First-principles data

* AlNaO2 (No. 33), holes: HSE06+SOC maximum PF/τ at room temperature 19 ×10¹⁰ W/(m K² s), maximum PF/τ at 600 K 25 ×10¹⁰ W/(m K² s), maximum PF/τ at 900 K 26 ×10¹⁰ W/(m K² s)
* AuPt5 (No. 12): r²SCAN formation energy 0.04 eV atom⁻¹